First-principles data

When LaRuZn2 (space group C2/c) is calculated with DFT-r2SCAN, the E above hull is 28 meV/atom, the cohesive energy Ec is 3.63 eV atom⁻¹, the DOS at the Fermi level is 0.55 per eV per atom, the Sommerfeld parameter γ from the bare DOS at EF is 5.20 mJ/(mol K²) and the crystal density is 7.85 g/cm3.
We ran DFT-r2SCAN on Mg3Zn8Al (space group R3m) and found that its E above hull is 47 meV/atom, its cohesive energy Ec is 1.79 eV atom⁻¹, its DOS at the Fermi level is 0.29 per eV per atom, its Sommerfeld parameter γ from the bare DOS at EF is 8.3 mJ/(mol K²) and its crystal density is 5.44 g/cm3.
We ran DFT-r2SCAN on Sr2NiPdIn4 (space group Amm2) and found that its E above hull is 26 meV/atom, its cohesive energy Ec is 3.30 eV atom⁻¹, its DOS at the Fermi level is 0.40 per eV per atom, its Sommerfeld parameter γ from the bare DOS at EF is 7.60 mJ/(mol K²) and its crystal density is 6.88 g/cm3.
We ran DFT-r2SCAN on Ba2CuAl4Si3 (space group P-4m2) and found that its E above hull is 105 meV/atom, its cohesive energy Ec is 3.90 eV atom⁻¹, its DOS at the Fermi level is 0.27 per eV per atom, its Sommerfeld parameter γ from the bare DOS at EF is 6.4 mJ/(mol K²) and its crystal density is 4.13 g/cm3.
When LaYRh2Ga2 (space group P-3m1) is calculated with DFT-r2SCAN, the E above hull is 54 meV/atom, the cohesive energy Ec is 4.96 eV atom⁻¹, the DOS at the Fermi level is 0.57 per eV per atom, the Sommerfeld parameter γ from the bare DOS at EF is 8.04 mJ/(mol K²) and the crystal density is 7.57 g/cm3.
We ran r2SCAN+rVV10 on BaCaAu4Bi2 (space group R-3m) and found that its E above hull is 136 meV/atom, its cohesive energy Ec is 3.62 eV atom⁻¹, its DOS at the Fermi level is 0.42 per eV per atom, its Sommerfeld parameter γ from the bare DOS at EF is 7.92 mJ/(mol K²), its crystal density is 11.48 g/cm3 and its ΔEf with SOC is -0.484 eV atom⁻¹.
When ZrNbPd (space group P4/nmm) is calculated with DFT-r2SCAN, the E above hull is 36 meV/atom, the cohesive energy Ec is 5.82 eV atom⁻¹, the DOS at the Fermi level is 0.65 per eV per atom, the Sommerfeld parameter γ from the bare DOS at EF is 4.59 mJ/(mol K²) and the crystal density is 8.72 g/cm3.
We ran r2SCAN+rVV10 on CuIn3As2Se2 (space group P-4m2) and found that its E above hull is 8 meV/atom, its cohesive energy Ec is 3.39 eV atom⁻¹, its DOS at the Fermi level is 0.004 per eV per atom, its Sommerfeld parameter γ from the bare DOS at EF is 0.072 mJ/(mol K²) and its crystal density is 5.68 g/cm3.